First-principles data

## Mn₅Co₄Pt intermetallic (P4/mmm)
DFT (PBEsol) results
unit cell volume (Z = 1): 117.9 Å³

## rhombohedral CsPbF₃
r2SCAN+rVV10 results
unit-cell volume (hexagonal axes): 643.5 Å³
number of formula units Z: 6

## LaIrGa₂ intermetallic (Cmcm)
r2SCAN meta-GGA results
volume of the conventional unit cell: 326.1 Å³
number of formula units Z: 4

## Ti₄InGeN₂ (P-6m2)
DFT (PBEsol) results
conventional cell volume (8 atoms): 105.9 Å³

## strontium uranium cobalt oxide (Sr₂UCoO₆) (Fm-3m)
r2SCAN meta-GGA results
cell volume V (40 atoms): 549.0 Å³

## cobalt nickel silicide (Co₂Ni₃Si₁₀) (I4/mmm)
BLYP results
cell volume: 414.3 Å³
number of atoms in the cell: 30

## Ti₂VSe₃Te₃ (P3m1)
PBE+D3(BJ) results
conventional cell volume: 202.5 Å³
number of atoms in the cell: 9
volume per atom: 22.50 Å³

## barium copper telluride (BaCuTe₂) (P4/nmm)
r2SCANh results
cell volume V (8 atoms): 248.4 Å³

## FeRu2B3 (R32)
rVV10 results
unit cell volume (hexagonal axes, Z = 3): 175.5 Å³
volume per atom: 9.750 Å³

## Zr₂Nb₃Fe₇ intermetallic (P-3m1)
DFT (PBEsol) results
unit cell volume (Z = 1): 167.4 Å³

## Mg₂Sc₂Co intermetallic (I4/mmm)
r2SCAN meta-GGA results
remark: doubtful
unit-cell volume (Z = 2): 202.5 Å³

## ZnSiO₃ (Pnma)
rigid-ion Morse (force field) results
unit cell volume: 171.3 Å³
number of atoms in the cell: 20
volume per atom: 8.564 Å³